Na₃O₄Zn₂ (space group Pnnm)
functional: DFT (r2SCAN)
density of states at the Fermi energy: 0.40 per eV per atom

GaYZn (space group P6̄m2)
functional: DFT (r2SCAN)
density of states at the Fermi energy: 0.56 per eV per atom

C₂OSc₆ (space group C2/m)
functional: DFT (r2SCAN)
density of states at the Fermi energy: 0.55 per eV per atom

Sc3Ni6Ge2 (space group Im-3m)
functional: DFT (r2SCAN)
density of states at the Fermi energy: 0.53 per eV per atom